crystal	symmetry	system	method	remark	result
PrNi5B2	P4/mmm	-	r2SCAN	-	density 7.27 g/cm³; energy above competing phases 276 meV/atom; states at Fermi level 0.51 per eV per atom
scandium tungsten oxide Sc2W3O12	Pbcn	interstitial oxygen (O(i))	r2SCAN with HSE06 band edges	further charges may be stable	zero phonon line (hole capture at charge -2) 3.00 eV; relaxation energy (hole capture at charge -2) 1.36 eV; mean phonon energy (hole capture at charge -2) 40 meV; lower bound on the Huang Rhys factor (hole capture at charge -2) 34.1; classical barrier to nonradiative capture (hole capture at charge -2) 0.50 eV; emission peak if radiative (hole capture at charge -2) 1.64 eV
rubidium sodium sulfide RbNaS	P4/nmm	fluorine incorporated on the sulfur sublattice (FS), in the growth environment that most promotes this defect	r2SCAN+rVV10 with HSE06 band edges	-	formation energy with Fermi level in mid gap 0.12 eV
LuSi on top of Ge (110)	-	-	r2SCAN with HSE06 band edges	-	electron barrier 0.555 eV; hole barrier 0.0979 eV
Fe2Ga3 intermetallic	P-3m1	-	r2SCAN	-	formation energy -0.10 eV per atom
potassium lanthanum tin oxide KLaSn2O6	P4/mmm	-2.4% [100] uniaxial strain	r2SCAN	-	volume 13.3 Å³ per atom
In4Al3PAs6	R3m	-	PBEsol	-	electron effective mass 0.04 electron masses
TlBa2YO5	Cmc21	-	r2SCAN	-	r2SCAN gap without the coupling 1.54 eV
strontium oxide SrO2	Cmcm	-1% [100] uniaxial strain	PBEsol	-	static dielectric constant 6.9
AgSc(SO4)2(10-1) surface	C2/m	top layer 2 O, then 2 O and S	r2SCAN	-	tensile surface stress averaged over directions 0.9 N/m
zinc indium tin phosphide ZnIn2SnP4	Pmn21	temperature: 300	Boltzmann equation in r2SCAN+rVV10	-	mean lattice thermal conductivity in r2SCAN with dispersion forces at 300 K 37.1 W/(m K); lattice thermal conductivity in its worst direction at 300 K by the Boltzmann equation in r2SCAN 34.64 W/(m K); ratio of the best direction's lattice thermal conductivity to the worst's at 300 K by the Boltzmann equation in r2SCAN 1.12; mean width of the phonons, as a share of their frequency, at 300 K by the Boltzmann equation in r2SCAN 0.34 %; share of the lattice thermal conductivity that is tunnelling between modes at 300 K by the Boltzmann equation in r2SCAN 0.26 %
Sc2NiAg intermetallic	P4/mmm	-	r2SCAN	-	field gradient Vzz (Sc) -0.02 ×10²¹ V/m²; field gradient Vzz (Ni) 0.55 ×10²¹ V/m²; field gradient's asymmetry (Ni) 0.00; quadrupole coupling size (Ni) 2.16 MHz; highest NQR line (Ni) 1.08 MHz; field gradient Vzz (Ag) -2.09 ×10²¹ V/m²